- CsZnAs (space group P4/nmm): PBEsol frequency of the lowest Γ-point optical mode (negative values denote imaginary frequencies) 49.86 1/cm
- rhombohedral Cd3MgS4 (space group R3m): PBEsol frequency of the lowest Γ-point optical mode (negative values denote imaginary frequencies) 33.84 1/cm, lattice thermal conductivity at 300 K, averaged over x, y and z 9.712 W/m-K, in-plane (⊥ c) lattice thermal conductivity at 300 K 11.00 W/m-K, mean κ_lat of the monoisotopic crystal at T = 300 K 10.07 W/m-K
- BiGaSb2S6 (space group R3m), on the lattice of BiInSb2S6: HSE06+D3(BJ) frequency of the lowest Γ-point optical mode (negative values denote imaginary frequencies) -46.93 1/cm
- tetragonal Zn4Li3Mn (space group P4/mmm): MACE-MPA-0 (machine-learned potential) frequency of the lowest Γ-point optical mode (negative values denote imaginary frequencies) 53.94 1/cm
- Ba2ZrTiN4 (space group P4mm): HSE06 frequency of the lowest Γ-point optical mode (negative values denote imaginary frequencies) 79.65 1/cm
- Pt7Ni (space group Fm-3m): PET-OMat-S (machine-learned potential) frequency of the lowest Γ-point optical mode (negative values denote imaginary frequencies) 65.83 1/cm
- hexagonal Te2Se (space group P63mc): HSE06+D3 frequency of the lowest Γ-point optical mode (negative values denote imaginary frequencies) 15.75 1/cm
- monoclinic PbSn4GeSi2 (space group Cm), under biaxial strain of +3% in the (001) plane, other dimensions fixed: r²SCAN frequency of the lowest Γ-point optical mode (negative values denote imaginary frequencies) 30.23 1/cm
- orthorhombic SnGeO4 (space group Pmmm), [100] axis strained uniaxially by +3%: HSE06 frequency of the lowest Γ-point optical mode (negative values denote imaginary frequencies) 97.57 1/cm
- monoclinic Ga2PSb (space group Cm): r²SCAN frequency of the lowest Γ-point optical mode (negative values denote imaginary frequencies) 52.15 1/cm
- 2H-WSe2 (space group P63/mmc), under biaxial strain of +2.25% in the (0001) plane, other dimensions fixed: GFN1-xTB (tight binding) frequency of the lowest Γ-point optical mode (negative values denote imaginary frequencies) 20.08 1/cm
- gamma-TaNO, +1.2% isotropic strain within the (100) plane: PBEsol frequency of the lowest Γ-point optical mode (negative values denote imaginary frequencies) 64.06 1/cm, mean clamped-ion dielectric constant 7.530, polarization-averaged long-wavelength refractive index 2.744
- rhombohedral SnPbSSe (space group R3m), under biaxial strain of +2.4% in the (0001) plane, other dimensions fixed: r²SCAN (remark: doubtful: the cells may differ in a second way, such as a distortion that only some of them made, so their differences needn't come from the stated change) frequency of the lowest Γ-point optical mode (negative values denote imaginary frequencies) -42.36 1/cm
- Sn2GeSe3 (space group P3m1), +0.8% biaxial strain in the (11-20) plane: PBEsol frequency of the lowest Γ-point optical mode (negative values denote imaginary frequencies) 16.87 1/cm
- PbGe7 (space group I-42m): PBEsol frequency of the lowest Γ-point optical mode (negative values denote imaginary frequencies) 51.14 1/cm
- Cu2HgGeS2Te2 (space group Fmm2), -0.8% biaxial strain in the (010) plane: PBEsol frequency of the lowest Γ-point optical mode (negative values denote imaginary frequencies) 26.67 1/cm